Calculated properties

At the PBEsol level, Rb2PdH6 in Fm-3m shows a volume of the conventional unit cell (Z = 4) of 603.5 Å³.
According to PBE, alpha-Ti in P63/mmc, hexagonal has a volume of the conventional unit cell (2 atoms) of 34.83 Å³.
At the r2SCAN level, hexagonal antiperovskite Ba3NBi shows a volume of the conventional unit cell of 343.6 Å³ and a number of formula units Z of 2.
According to r2SCAN+rVV10, SrLaO in C2/m, monoclinic has a volume of the conventional unit cell of 896.2 Å³ and a number of atoms in the cell of 24.